DFT results

Mn₄As₂Te (space group No. 119) by r²SCAN+rVV10 => unit-cell volume (14 atoms) 324.8 Å³
Cu (space group Im-3m) by HSE03 => unit-cell volume (2 atoms) 24.12 Å³
Ni₂CoB (space group No. 62) by DFT (r2SCAN) => unit-cell volume 147.8 Å³, number of formula units Z 4, volume per atom 9.240 Å³
rock-salt HgS (space group Fm-3m) by PBEsol+D3(BJ)+SOC => unit-cell volume (8 atoms) 156.8 Å³, volume per atom 19.60 Å³
Fe4Al3GaGe4 (space group I4mm) by DFT-PBEsol => unit-cell volume 335.5 Å³, number of formula units Z 2
Cd₂IrSr₂ (space group No. 12) by DFT-PBEsol => unit-cell volume (20 atoms) 548.6 Å³
YSc3In2N6 (space group Pmm2) by PET-OMat-S (machine-learned potential) => unit-cell volume (12 atoms) 151.0 Å³
IrCo4Al5 (space group P4/mmm) by DFT (r2SCAN) => unit-cell volume 117.4 Å³, number of formula units Z 1
Hf₃NaTe₆ (space group No. 164) by optB86b-vdW => unit-cell volume (10 atoms) 288.9 Å³
Ca2LuRuO6 (space group P21/c) by DFT (r2SCAN) => unit-cell volume (Z = 2) 248.6 Å³
Ti₃ZrSi₂Ge₂ (space group No. 6) by PET-OMat-S (machine-learned potential) => unit-cell volume 130.7 Å³, number of formula units Z 1
cubic sodium thiophosphate by PET-MAD-S 1.6+D3(BJ) (machine-learned potential) => unit-cell volume (16 atoms) 326.0 Å³